Simulation summary

When Cu2SnSeS2 in Cc is calculated with r²SCAN+rVV10, the total magnetic moment per atom is 0.00 Bohr magnetons per atom.

We ran r²SCAN+U on MgMnSnO4 in #74 and found that its total magnetic moment per atom is 0.00 Bohr magnetons per atom.

When Ba4SrH4(CN2)3 in #127 is calculated with HSEsol, the total magnetic moment per atom is 0.00 Bohr magnetons per atom.

When Cr2Mn4Ga3C3 in #15 is calculated with r2SCAN, the total magnetic moment per atom is 0.00 Bohr magnetons per atom.

When Y8ThC2N4F6 in C2/m is calculated with r2SCAN, the total magnetic moment per atom is 0.00 Bohr magnetons per atom.

We ran r2SCAN on Ti2Mn2CoIrGe2 in #115 and found that its total magnetic moment per atom is 0.00 Bohr magnetons per atom.

We ran r²SCAN+rVV10 on KCdGeAs2 in #2 and found that its total magnetic moment per atom is 0.00 Bohr magnetons per atom.

We ran r2SCAN on Li10Au3Ge3Te2 in R3m (remark: the magnetic order is undecided) and found that its total magnetic moment per atom is 0.00 Bohr magnetons per atom.

We ran r2SCAN on NaLi3Ru2O6 in C2/m and found that its total magnetic moment per atom is 0.00 Bohr magnetons per atom.

We ran PBEsol on Rh4CoSi2 in #166 (spins parallel) and found that its total magnetic moment per atom is 0.33 Bohr magnetons per atom.

We ran r2SCAN on CrPt3 in I4/mmm (spins alternating (001) planes) and found that its total magnetic moment per atom is 0.00 Bohr magnetons per atom. In the lab, CrPt3 (Cu3Au type, Pm-3m) shows a saturation moment per atom of 0.545 μB (0 K, ordered state).

We ran r2SCAN on FeRh3Ir6 in #11 and found that its total magnetic moment per atom is 0.00 Bohr magnetons per atom.

We ran rev-vdW-DF2 on Mn2Co3GaS8 in #166 (remark: not the ground state) and found that its total magnetic moment per atom is 0.65 Bohr magnetons per atom.

We ran LDA on manganese diboride in #191 (remark: not the ground state) and found that its total magnetic moment per atom is 0.57 Bohr magnetons per atom. Experimentally, it has a saturation moment per atom of 0.0833 μB (AlB2 type, bulk magnetic measurements).

We ran r²SCAN+U on HfV3O9 in #9 and found that its total magnetic moment per atom is 0.08 Bohr magnetons per atom.

We ran r2SCAN on La2CrC2 in #136 and found that its total magnetic moment per atom is 0.18 Bohr magnetons per atom.